DFT results

Crystal	Space group	Functional	Unit-cell volume (12 atoms) [Å³]	Volume per atom [Å³]
Sr2Ir	C2/m	r2SCAN	381.6	31.80